## UHSeI (#160)
HSE06 results
calculated band gap: 2.09 eV

## Ac$_{4}$N$_{2}$O$_{3}$ (#12)
DSH results
calculated band gap: 3.11 eV

## holmium monoselenide (#139), +3% uniaxial deformation along [100], cell otherwise fixed
PBEsol+SOC results
calculated band gap: 0.00 eV

## SrMgCu$_{2}$H$_{6}$ (#15)
HSE06 results
calculated band gap: 2.36 eV

## CaZn$_{3}$Te$_{4}$ (#115)
DD-r²SCANH results
calculated band gap: 2.49 eV

## PtAg$_{3}$ (#221), uniaxially strained by -1% along [001]
HISS results
calculated band gap: 0.00 eV

## Na$_{2}$InCrF$_{8}$ (#65)
HSE06 results
calculated band gap: 5.24 eV

## Ag$_{2}$AlBO$_{4}$ (#82)
HSE06 results
calculated band gap: 2.48 eV

## In$_{2}$ZrNb$_{2}$S$_{6}$ (#155)
HSE06 results
calculated band gap: 0.00 eV

## Ta$_{3}$Nb$_{3}$In$_{2}$ (#107)
HSE06 results
calculated band gap: 0.00 eV

## tetragonal tungsten(VI) oxide (#130), biaxially strained by -2% in the (001) plane
HISS results
calculated band gap: 3.21 eV
measured: unstrained WO3 (P21/c): band gap = 2.7 eV (indirect)

## Rb$_{2}$Eu$_{2}$BiSb (#99)
HSE06 results
calculated band gap: 1.47 eV

## PtC$_{10}$N$_{2}$H$_{10}$Cl$_{2}$ (#2)
r²SCAN+rVV10 results
calculated band gap: 2.58 eV

## GaTa4Te6Se2 (Imm2)
HSE06 results
calculated band gap: 0.59 eV

## V6MoW3 (Amm2), on the lattice of Nb6MoW3
HISS results
calculated band gap: 0.00 eV

## CsCuPuS3 (Cmcm)
HSE06 results
calculated band gap: 1.24 eV

## KPb$_{2}$CrBr$_{8}$ (#10)
HSE06 results
calculated band gap: 2.30 eV

## EuMn$_{2}$As$_{2}$ (#164)
HSE06 results
calculated band gap: 0.43 eV

## VSiO(PO$_{4}$)$_{2}$ (#130)
HSE06 results
calculated band gap: 4.30 eV

## C16H16 (P21/c)
r²SCAN+rVV10 results
calculated band gap: 2.63 eV

## Na4Ca2H (P-3m1)
r²SCAN+rVV10 results
calculated band gap: 0.00 eV

## TaW$_{4}$ (#166), biaxially strained by +2% in the (11$\bar{2}$0) plane
PBEsol results
calculated band gap: 0.00 eV

## CsClF$_{6}$ (#148)
HSE06 results
calculated band gap: 4.76 eV

## KTlS$_{3}$ (#36), under +3.38% shear between [001] and [010]
r²SCAN+D4+SOC results
calculated band gap: 0.94 eV